DFT results

Ba8PdBi5 (space group I-4) was studied in r²SCAN+rVV10, where its E above hull equals 61 meV/atom, its cohesive energy Ec equals 3.56 eV per atom, its DOS at EF equals 0.77 per eV per atom, its bare electronic specific heat coefficient γ equals 25.5 mJ/(mol K²), its theoretical density equals 6.49 g/cm³ and its E_form (SOC) equals -1.070 eV per atom.